Calculated properties

[PBEsol] LaNbCo4 (space group F-43m, no. 216): ΔEf = 0.1 eV atom⁻¹
[r2SCAN+rVV10] potassium ditelluride (space group P-62m, no. 189): ΔEf = -1.0 eV atom⁻¹
[SCAN+rVV10] SnSTe (space group I212121, no. 24): ΔEf = -0.2 eV atom⁻¹
[r2SCAN] Zr3Cu4Sn4 (space group I-42m, no. 121): ΔEf = -0.3 eV atom⁻¹
[SevenNet-0+D3(BJ) (machine-learned potential)] TiAs2O6Br2 (space group P-3): ΔEf = -1.5 eV atom⁻¹
[r2SCAN] LaPd4ZnAl2 (space group R-3m, no. 166): ΔEf = -0.8 eV atom⁻¹
[r2SCAN] FeGaSn (space group Fddd, no. 70): ΔEf = 0.1 eV atom⁻¹
[r2SCAN] WSi3 (space group P42/mnm, no. 136): ΔEf = 0.2 eV atom⁻¹